First-principles data

## C₃S₈ (P1̄)
r2SCAN+D3(BJ) results
unit cell volume: 451.0 Å³
number of formula units Z: 2
volume per atom: 20.50 Å³

## Au₂AlFeO₄ (R3̄m)
DFT-PBEsol results
remark: doubtful
cell volume V (hexagonal axes, Z = 3): 262.2 Å³
volume per atom: 10.92 Å³

## LaNiAl3 (I4mm)
DFT-PBE results
unit cell volume (Z = 2): 194.3 Å³

## Pb2ScTaO6 (P4/mmm)
SevenNet-0+D3(BJ) (machine-learned potential) results
unit-cell volume (Z = 1): 135.5 Å³